| Crystal | Symmetry | Theory | Remark | Result |
|---|---|---|---|---|
| SrCdGe2O6 | R3 | HSE | - | total spin moment 0.00 μB per formula unit |
| BiY2FeO6 | R3 | PBEsol+U | not the ground state | total spin moment 5.0 μB/formula unit |
| VAu2 | Cmcm | rev-vdW-DF2 | in its own antiferromagnetic order | total spin moment 0.00 μB per formula unit |
| HfV2SnS8 | P2/m | HSE06+D3(BJ) | doubtful: the cell isn't fully relaxed; another spin order may be lower | magnetic moment 2.07 μB per formula unit |
| Sr2PbZrO5 | Ima2 | r²SCAN | - | total magnetic moment 0.00 μB per formula unit |
| Li5NCl2 | P-6m2 | r²SCAN | - | total magnetic moment per formula unit 0.00 μB |
| MgNb | Cmme | r²SCAN | - | total magnetic moment 0.00 μB per formula unit |
| KNa2UBr6 | R3 | r2SCAN+U | - | net moment 3.0 μB/formula unit |
| Ni2Ir | P-3m1 | r²SCAN | - | net moment 2.17 μB/formula unit |
| Mn3Fe6SiGe2 | Immm | GGA-PBEsol | another spin order may be lower | net moment per formula unit 9.02 μB |
| TiVO3 | P21/m | HSE | - | magnetic moment 0.5 μB/formula unit |
| PbPr2I2 | R-3m | r2SCAN+rVV10 | 4f moments left out | total magnetic moment 0.00 μB per formula unit |
| Zr4CON2 | R-3m | r²SCAN | - | total spin moment 0.00 μB/formula unit |
| Fe3Ni2Pt4 | C2/m | r²SCAN | - | total magnetic moment 12.57 μB per formula unit |
| CrRhP | Pnma | r²SCAN | - | magnetic moment 0.00 μB/formula unit |
| LaWO4 | P2/c | r2SCAN+U | - | total magnetic moment 0.00 μB per formula unit |
| Cr3Si | Fm-3m | vdW-DF-cx | another spin order may be lower | magnetic moment 0.66 μB/formula unit |
| L12 NiPt3 | - | r2SCAN+rVV10 | doubtful; other calculations of this phase find no net moment | net magnetic moment 1.77 μB per formula unit |
| Tl3AlF6 (thallium hexafluoroaluminate) | P-3m1 | GGA-PBE | - | total magnetic moment per formula unit 0.00 μB |
| CuSiF6 | P-1 | HSE | - | net magnetic moment 1.00 μB/formula unit |
| MgMnTi2O6 | R3 | r2SCAN+U | - | magnetic moment per formula unit 0.00 μB |
| KVS2 | R3m | GGA-PBEsol | another spin order may be lower | total magnetic moment per formula unit 2.0 μB |
| RbK2MoS4 | C2 | r2SCAN+rVV10 | - | total spin moment 1.00 μB/formula unit |
| LuCrO3 (lutetium chromite) | Pnma | r2SCAN+U | - | total spin moment per formula unit 0.00 μB |